Simulation summary

1. CsSc₅S₈ in C2/m, monoclinic: r²SCAN mean distance from the Sc site to its first shell of neighbours 2.581 Å